formula & symmetry & method & result \\
\hline
B$_{2}$GaInN$_{4}$ & Pm & SevenNet-l3i5 (machine-learned potential) & unit cell volume (8 atoms) 74.81 Å³ \\
rucklidgeite (Bi$_{2}$PbTe$_{4}$) & - & r2SCAN+rVV10 & unit cell volume (hexagonal axes) 726.8 Å³; number of formula units Z 3; volume per atom 34.61 Å³ \\
cesium lithium tin fluoride (CsLiSnF$_{6}$) & P312 & SevenNet-0 (machine-learned potential) & unit cell volume (9 atoms) 171.9 Å³ \\
AlBNSb & P-6m2 & PBEsol+D3 & unit cell volume 74.22 Å³; number of formula units Z 1; volume per atom 18.55 Å³ \\